DFT results

DFT (PBEsol) gives HfTiSi2 (Pmn21) an electron-phonon coupling parameter of 0.130 and a 300 K electron mean free path of 15.52 nm.